According to HSE06 + SOC, AlB2-type ZrB2 has an intrinsic σ/τ along the a axis at 300 K of 490 ×10¹⁸ per Ω m s, an intrinsic σ/τ along the a axis at 600 K of 480 ×10¹⁸ per Ω m s, an intrinsic σ/τ along the a axis at 900 K of 480 ×10¹⁸ per Ω m s, an intrinsic c-axis conductivity normalised by the relaxation time τ at 300 K of 450 ×10¹⁸ per Ω m s, an intrinsic c-axis conductivity normalised by the relaxation time τ at 600 K of 450 ×10¹⁸ per Ω m s and an intrinsic c-axis conductivity normalised by the relaxation time τ at 900 K of 450 ×10¹⁸ per Ω m s.

At the r²SCAN with HSE06 band edges level, Pb_Tl in orthorhombic TlHCO2 (Pnna, orthorhombic) (chemical potentials set by the host's decomposition products) shows an E_form at the VBM (q = +1) of -1.52 eV, an E_form at the VBM (q = 0) of 1.86 eV and an E_form at the VBM (q = -1) of 5.47 eV.